Calculated properties

r2SCAN predicts that Al3MnNi2Y3 (P-62m) (ε_biax = -0.75% in the (0001) plane) has a total magnetic moment per atom of 0.39 Bohr magnetons per atom. r2SCAN predicts that TlPb (P63/mmc) has a total magnetic moment per atom of 0.00 Bohr magnetons per atom. HSE06 predicts that NiRh2TiB (P4/mmm) has a total magnetic moment per atom of 0.19 Bohr magnetons per atom. r2SCAN predicts that IrCuLa2O6 (C2/m) has a total magnetic moment per atom of 0.00 Bohr magnetons per atom. r2SCAN+U gives PtFeLa2O6 (P-1) a total magnetic moment per atom of 0.00 Bohr magnetons per atom. BEEF-vdW predicts that Mn4Sr2Si3Ge (Amm2) (at 8 GPa) has a total magnetic moment per atom of 0.74 Bohr magnetons per atom. r2SCAN+rVV10 gives Ba6RhF (C2/m) a total magnetic moment per atom of 0.11 Bohr magnetons per atom. r2SCAN gives Mg2Al3CrS8 (R-3m) a total magnetic moment per atom of 0.00 Bohr magnetons per atom. r2SCAN+rVV10 predicts that RuCoBaP2 (I-4m2) has a total magnetic moment per atom of 0.00 Bohr magnetons per atom. r2SCAN predicts that double perovskite IrSm2LiO6 (remark: 4f moments left out) has a total magnetic moment per atom of 0.00 Bohr magnetons per atom. r2SCAN+U predicts that MgMn5Cr(PO4)6 (P1) has a total magnetic moment per atom of 0.03 Bohr magnetons per atom. r2SCAN predicts that ErPdCu4 (F-43m) (remark: 4f moments left out) has a total magnetic moment per atom of 0.00 Bohr magnetons per atom. r2SCAN+rVV10 gives AlCuSeS (I2_12_12_1) a total magnetic moment per atom of 0.00 Bohr magnetons per atom. r2SCAN+rVV10 predicts that MnSbO (P4/nmm) has a total magnetic moment per atom of 0.00 Bohr magnetons per atom. HSE06 predicts that Ca2SiO4 (Fd-3m) has a total magnetic moment per atom of 0.00 Bohr magnetons per atom. r2SCAN+rVV10 predicts that IrLaO3 (Pnma) has a total magnetic moment per atom of 0.00 Bohr magnetons per atom. r2SCAN+U+rVV10 predicts that MnBrCl2 (C2/m) has a total magnetic moment per atom of 0.00 Bohr magnetons per atom. optPBE-vdW gives AuPd2Fe (R-3m) a total magnetic moment per atom of 0.91 Bohr magnetons per atom. r2SCAN+U predicts that LaMnO3 (Pnma) has a total magnetic moment per atom of 0.80 Bohr magnetons per atom. r2SCAN+U gives WTi2O6 (Pbcn) a total magnetic moment per atom of 0.00 Bohr magnetons per atom. r2SCAN predicts that FeScC2 (P4/nmm) has a total magnetic moment per atom of 0.00 Bohr magnetons per atom. HSE06+D3 predicts that TiSrN2 (P4/nmm) has a total magnetic moment per atom of 0.00 Bohr magnetons per atom. r2SCAN+U gives Sn2NpNaCl8 (P-1) a total magnetic moment per atom of 0.33 Bohr magnetons per atom. r2SCAN predicts that CaMnP2 (Pnma) has a total magnetic moment per atom of 0.00 Bohr magnetons per atom. OFR2 gives AmCl3 (P6_3/m) a total magnetic moment per atom of 1.50 Bohr magnetons per atom. r2SCAN predicts that Co2SrGe2 (I4/mmm) has a total magnetic moment per atom of 0.00 Bohr magnetons per atom. r2SCAN gives IrMnSi (Pnma) a total magnetic moment per atom of 0.00 Bohr magnetons per atom. r2SCAN gives AlNaPH (P6_3mc) a total magnetic moment per atom of 0.00 Bohr magnetons per atom. r2SCAN predicts that Gd2GeB2O8 (Pbcn) has a total magnetic moment per atom of 0.00 Bohr magnetons per atom. rVV10 gives ZnMnTe2 (P-4m2) a total magnetic moment per atom of 0.00 Bohr magnetons per atom. r2SCAN+rVV10 predicts that Cu3Te2Se (Imm2) has a total magnetic moment per atom of 0.00 Bohr magnetons per atom. HSE06 predicts that β-Nb3Br8 (remark: in its own antiferromagnetic order) has a total magnetic moment per atom of 0.00 Bohr magnetons per atom.